First-principles data

When AgSbO3 in C2/m, No. 12 (at 300 K) is calculated with r2SCAN, the intragrain lattice thermal conductivity along a for a grain size of 100 nm is 3.0 W/m-K, the κ_L along b in a single 100 nm grain is 2.2 W/m-K and the intragrain lattice thermal conductivity along c for a grain size of 100 nm is 1.4 W/m-K.
When a bromine-on-sulfur antisite defect in LaSbS2Br2 in P2_1/c, No. 14 (site 4e at 0.16 0.07 0.81) is calculated with HSE06, the (+1/0) level relative to the valence band maximum is 2.26 eV and the (+1/0) level's depth below the conduction band minimum is 0.72 eV.
We ran HSE06 on CaZnBr2 in R-3m and found that its formation enthalpy is -1.4 eV/atom.
We ran r2SCAN+rVV10 on tetragonal IrO2(100)/cubic BP(110) (remark: this method failed a lab check: work of separation) and found that its interfacial work of separation is 5.58 J m⁻².